Computed values

## intermetallic Sc<sub>2</sub>Cd (space group Cmcm)
HSE06 hybrid DFT results
unit cell volume: 277.3 Å³
number of atoms in the cell: 12

## InGeS (space group R-3m)
r2SCAN+rVV10 results
unit cell volume (hexagonal axes): 455.0 Å³
number of atoms in the cell: 18
volume per atom: 25.28 Å³

## Mn3Ru3In2C2 (space group Pmmm)
GGA-PBEsol results
remark: not the ground state
unit cell volume (Z = 1): 126.8 Å³

## Ti4Au4C3 (space group R-3m)
r2SCAN meta-GGA results
unit cell volume (hexagonal axes): 451.1 Å³
number of formula units Z: 3
volume per atom: 13.67 Å³

## PtPd3 (space group P-6m2)
r2SCAN meta-GGA results
unit cell volume: 60.31 Å³
number of formula units Z: 1

## tantalum rhodium hydride TaRh<sub>3</sub>H (space group Pm-3m)
r2SCAN meta-GGA results
unit cell volume: 59.90 Å³
number of atoms in the cell: 5
volume per atom: 11.98 Å³

## zirconium nitride Zr<sub>3</sub>N (space group P6<sub>3</sub>22)
GGA-PBEsol results
unit cell volume (8 atoms): 141.9 Å³

## zinc-blende ZnS (space group F-43m)
GGA-PBEsol results
unit cell volume: 153.8 Å³
number of atoms in the cell: 8
volume per atom: 19.23 Å³

## CuCo2Al3 (space group P4/mmm)
WC results
unit cell volume (Z = 1): 71.47 Å³

## tin(IV) oxide (space group R-3m)
rev-vdW-DF2 results
unit cell volume (hexagonal axes): 360.6 Å³
number of atoms in the cell: 27

## HfMn2Hg3 (space group P4/mmm)
HSE03 results
unit cell volume: 118.8 Å³
number of atoms in the cell: 6
volume per atom: 19.80 Å³

## Zr<sub>5</sub>SiSb<sub>3</sub> (space group P6<sub>3</sub>/mcm)
r2SCAN+rVV10 results
unit cell volume: 374.0 Å³
number of formula units Z: 2

## trinickel phosphide (space group I-4)
PET-OMat (a learned potential that was trained on PBE), at its own relaxed structure and not DFT's results
unit cell volume (Z = 8): 348.5 Å³

## InAlSb2 (space group P3m1)
r2SCAN+rVV10 results
unit cell volume: 127.7 Å³
number of atoms in the cell: 4

## In3Al2As5 (space group I-4m2)
GGA-PBEsol results
unit cell volume (20 atoms): 519.4 Å³

## monoclinic AgAlW2O8 (space group P2/c, no. 13)
r2SCAN meta-GGA results
unit cell volume (24 atoms): 276.6 Å³

## Co2CdGe2 (space group P-3m1)
HSE06 hybrid DFT results
unit cell volume (5 atoms): 73.29 Å³
volume per atom: 14.66 Å³

## FeIr2Be (space group Fm-3m)
r2SCAN meta-GGA results
unit cell volume (Z = 4): 196.5 Å³
volume per atom: 12.28 Å³

## intermetallic FeCo<sub>3</sub>Pt<sub>2</sub> (space group P2/m)
GGA-PBEsol results
unit cell volume (6 atoms): 73.85 Å³
volume per atom: 12.31 Å³

## NaCrSi2O6 (space group C2/c)
r2SCAN meta-GGA results
unit cell volume: 420.0 Å³
number of atoms in the cell: 40

## intermetallic La<sub>4</sub>Pt<sub>2</sub>Cu<sub>5</sub> (space group P2/m)
r2SCAN meta-GGA results
unit cell volume (11 atoms): 246.6 Å³

## chalcopyrite silver aluminum ditelluride
GGA-PBEsol results
unit cell volume (Z = 4): 478.6 Å³

## ZnNb<sub>4</sub>C<sub>2</sub>P (space group P-6m2)
optB86b-vdW results
unit cell volume (8 atoms): 112.3 Å³

## Pd<sub>2</sub>FeSeS (space group Ima2)
PET-OMat-S (machine-learned potential) results
unit cell volume (20 atoms): 307.3 Å³

## lead hydride PbH<sub>4</sub> (space group C2/c)
r2SCAN+D3(BJ) results
unit cell volume (Z = 4): 301.7 Å³

## La3Ni4Cu2 (space group C2/m)
r2SCAN meta-GGA results
unit cell volume (Z = 2): 352.3 Å³
volume per atom: 19.57 Å³

## InNaRbKF<sub>6</sub> (space group F-43m)
HSE06 hybrid DFT results
unit cell volume (Z = 4): 655.9 Å³

## hafnium niobium telluride Hf<sub>2</sub>Nb<sub>3</sub>Te<sub>4</sub> (space group Cm)
r2SCAN meta-GGA results
unit cell volume: 416.0 Å³
number of atoms in the cell: 18

## Ge2VO6 (space group P42/mnm)
r2SCAN+U results
unit cell volume: 170.6 Å³
number of atoms in the cell: 18

## intermetallic Ti<sub>4</sub>IrZn<sub>3</sub> (space group P4/mmm)
r2SCAN meta-GGA results
unit cell volume (Z = 1): 121.1 Å³

## NaInSi2O6 (space group C2/c)
r2SCAN+rVV10 results
unit cell volume (Z = 4): 460.4 Å³

## IrMnO4 (space group Cmmm)
PET-OMat-S (machine-learned potential) results
remark: not the ground state
unit cell volume (Z = 2): 134.0 Å³